First-principles data

Compound, Symmetry, Theory, Optical absorption per unit volume of a small spherical particle in water between 400 and 700 nm [μm²/μm³], Optical absorption per unit volume of a small spherical particle in water between 700 and 1350 nm [μm²/μm³]
Ca3Ir2Zn, "R-3c, No. 167", r2SCAN, 18, 5.7
V2MnFe, "Fm-3m, No. 225", r2SCAN, 12, 5.9
Sr3Y3ScS8, "R-3m, No. 166", r2SCAN, 2.9, 25
ZrTaS4, "P2/m, No. 10", r²SCAN+rVV10, 16, 8.7
HfPt2Au, Pmmn, r2SCAN, 13, 5.3
AuSc6S4, "Cmcm, No. 63", r2SCAN, 32, 7.2
Pd4ZnIn3, "P4/mmm, No. 123", r2SCAN, 32, 2.0
ScMgNiGa, "F-43m, No. 216", r2SCAN, 18, 7.4
ZnGa5O8, F-43m, r2SCAN, 6.1, 29
LaPd9Bi2, P4/mmm, r2SCAN, 14, 4.4
Sc3Au, "Pnma, No. 62", r2SCAN, 18, 4.7
Ca2YZn9, "R-3m, No. 166", r2SCAN, 21, 3.7
Sc7Rh2S2, "Imm2, No. 44", r2SCAN, 18, 6.1
Ba2Sc2Ge2O, "I4/mmm, No. 139", r²SCAN+rVV10, 15, 5.1
ScMg2Rh, "Cmcm, No. 63", r2SCAN, 20, 6.6
YScAu, "Pnma, No. 62", r2SCAN, 20, 5.6